r2SCAN+U predicts that BaTi8O16 [C2/c] has a hydrostatic pressure coefficient of the energy gap of -12.2 meV/GPa, a calculated band-gap deformation potential dE_g/d ln V of 1.57 eV, a d ln μ/d ln V of the magnetic moment μ of -0.02 and an incompressibility K of 129 GPa.

PET-OMat-S (machine-learned potential) predicts that Au2In2SnSb [R3m] has a lowest zone-center optical phonon frequency (negative if imaginary) of 18.08 1/cm.